Simulation summary

tetragonal AgMnSeF$_{2}$ (P4/mmm, tetragonal)
functional: r²SCAN
ΔH$_{f}$: -1.69 eV per atom

ZrMo2SiC4 (P3m1), +1% biaxial strain in the (10-10) plane, other dimensions held
functional: GGA-PBEsol
lowest Γ-point phonon frequency excluding acoustic modes (imaginary reported as negative): 82.53 cm⁻¹